tetragonal CoHfLa$_{2}$O$_{6}$ (No. 123) was studied in PET-OMat-S (machine-learned potential), where its cell volume V (Z = 1) equals 132.0 Å³.

tetragonal FeGe$_{2}$Mn (No. 123) was studied in GGA-PBEsol, where its unit cell volume (Z = 1) equals 47.77 Å³ and its volume per atom equals 11.94 Å³.

triclinic Hg$_{4}$S$_{3}$Se$_{5}$Zn$_{4}$ (No. 1) was studied in GGA-PBEsol, where its volume of the unit cell equals 384.8 Å³, its number of atoms in the cell equals 16 and its volume per atom equals 24.05 Å³.

cubic AgAs$_{4}$BC$_{4}$ (No. 215) was studied in GGA-PBEsol, where its conventional cell volume (10 atoms) equals 299.8 Å³.

triclinic Bi$_{2}$Cl$_{7}$Na (No. 2) was studied in r2SCAN+rVV10, where its cell volume (Z = 2) equals 551.4 Å³ and its volume per atom equals 27.57 Å³.

Within GAM, SrSnF6 (P312) is found to have a unit-cell volume of 143.3 Å³, a number of formula units Z of 1 and a volume per atom of 17.91 Å³.

Within LDA, RbK2Ag3Sb2 (R-3m) is found to have a volume of the unit cell (hexagonal axes, 24 atoms) of 685.4 Å³ and a volume per atom of 28.56 Å³.

rhombohedral CIn$_{2}$Ti$_{2}$ (No. 166) was studied in r²SCAN, where its unit cell volume (hexagonal axes, 15 atoms) equals 256.2 Å³.